Computed values

Calculations on YGa2AlN4 [R3m] with r2SCAN yield a conventional cell volume (hexagonal axes, Z = 3) of 249.3 Å³.
Calculations on Y6AlGaN2 [Fm-3m] with PBEsol yield a conventional cell volume of 835.6 Å³ and a number of atoms in the cell of 40.